crystal	symmetry	theory	result
tetragonal Al₂AgMn	P4/mmm, tetragonal	DFT (r2SCAN)	unit-cell volume (Z = 1) 59.77 Å³; volume per atom 14.94 Å³
tetragonal cobalt digermanide	I4/mcm, tetragonal	DFT-PBEsol	cell volume (Z = 4) 162.5 Å³; volume per atom 13.54 Å³
tetragonal AlScPAs	I4₁md, tetragonal	PET-OMat-S (machine-learned potential)	unit cell volume 301.8 Å³; number of formula units Z 4
rhombohedral AlGaPSb	R3m, rhombohedral	DFT-PBE	conventional cell volume (hexagonal axes, 12 atoms) 305.1 Å³; volume per atom 25.43 Å³